crystal  space group  theory  result
InSbF4  P21/c, No. 14  r2SCAN+rVV10  effective mass of electrons in the layer plane 0.87 m_e; electron density-of-states effective mass 1.6 m_e; effective conduction band density of states (300 K) 5.2e+19 cm⁻³; energy separation to the next conduction band 0.12 eV; effective mass of a hole (m*h) 3.8 m_e; in-plane mh* 3.5 m_e
AgPdBr3  P-1, No. 2  r2SCAN+rVV10  effective mass of electrons in the layer plane 4.0 m_e; electron density-of-states effective mass 6.9 m_e; effective conduction band density of states (300 K) 4.6e+20 cm⁻³; energy separation to the next conduction band 0.15 eV; effective mass of a hole (m*h) 2.5 m_e; in-plane mh* 2.1 m_e
Cu(OH)F  P21/c, No. 14  r2SCAN+rVV10  effective mass of electrons in the layer plane 3.8 m_e; electron density-of-states effective mass 7.3 m_e; effective conduction band density of states (300 K) 4.9e+20 cm⁻³; splitting between the lowest CB and the next like-spin CB 0.27 eV; effective mass of a hole (m*h) 7.4 m_e; in-plane mh* 5.7 m_e
PaO2Cl  Cmcm, No. 63  r2SCAN+rVV10  effective mass of electrons in the layer plane 10 m_e; electron density-of-states effective mass 19 m_e; effective conduction band density of states (300 K) 2e+21 cm⁻³; energy separation to the next conduction band 0.00 eV; effective mass of a hole (m*h) 1.0 m_e; in-plane mh* 0.88 m_e